Simulation summary

With r2SCAN + SOC, we obtain for holes in cubic perovskite F₃KZn a Seebeck coefficient at 600 K (doping 1e+18 per cm³) of 778 μV/K, a Seebeck coefficient at 600 K (doping 1e+19 per cm³) of 580 μV/K, a Seebeck coefficient at 600 K (doping 1e+20 per cm³) of 381 μV/K and a Seebeck coefficient at 600 K (doping 1e+21 per cm³) of 183 μV/K.

Calculations on tetragonal Sn₂TaTi₅ (P-4m2, tetragonal) with DFT (r2SCAN) yield a log moment slope with log volume of 2.27 and a hydrostatic bulk modulus of 123 GPa.